Calculations on Y8AgGe3Te4 (R-3m) with r2SCAN+rVV10 yield an energy above the convex hull of 57 meV per atom, a cohesive energy (E_coh) of 5.03 eV per atom, a N(E_F) of 0.43 per eV per atom, a bare electronic specific heat coefficient γ of 16.3 mJ/(mol K²), a calculated density of 5.86 g cm⁻³ and a DFT+SOC formation energy of -1.267 eV per atom.

Calculations on P4Sc3Y (Cmmm) with DFT-r2SCAN yield an energy above the convex hull of 24 meV per atom, a cohesive energy (E_coh) of 5.43 eV per atom, a N(E_F) of 0.10 per eV per atom, a bare electronic specific heat coefficient γ of 1.84 mJ/(mol K²) and a calculated density of 3.64 g cm⁻³.

With r2SCAN+U, we obtain for AgMn3(CO3)4 (R32) an energy above the convex hull of 14 meV per atom, a N(E_F) of 0.27 per eV per atom, a bare electronic specific heat coefficient γ of 13.0 mJ/(mol K²) and a calculated density of 3.94 g cm⁻³.

With DFT-r2SCAN, we obtain for Al3IrSi2Zr3 (P-62m) an energy above the convex hull of 79 meV per atom, a cohesive energy (E_coh) of 5.77 eV per atom, a N(E_F) of 0.55 per eV per atom, a bare electronic specific heat coefficient γ of 11.70 mJ/(mol K²), a calculated density of 6.58 g cm⁻³ and a DFT+SOC formation energy of -0.848 eV per atom.

With DFT-r2SCAN, we obtain for Al4Ca2Ga3Zn (P-4m2) an energy above the convex hull of 44 meV per atom, a cohesive energy (E_coh) of 3.22 eV per atom, a N(E_F) of 0.21 per eV per atom, a bare electronic specific heat coefficient γ of 4.9 mJ/(mol K²) and a calculated density of 3.90 g cm⁻³.

Calculations on β1-AlCu3 (Fm-3m) with DFT-r2SCAN yield a gravimetric heat capacity (T = 300 K) of 0.443 kJ/(kg K) and an electronic specific heat C_el of 0.8 J/(mol K).

With DFT-PBEsol, we obtain for ordered Ge0.2Si0.8C (I-4) a frequency of the lowest Γ-point optical mode (negative values denote imaginary frequencies) of 276.9 cm-1, a one-third of the trace of the high-frequency dielectric tensor of 7.286, an average linear CTE at 300 K of 2.542 ppm/°C, a Grüneisen γ(300 K) of 0.736, a C_p at 300 K of 28.48 J/(mol K) and an entropy at 298.15 K of 19.230 J/(mol K).

Calculations on WB2 (R-3m) with DFT-r2SCAN yield an entropy at 298.15 K of 41.61 J/(mol K).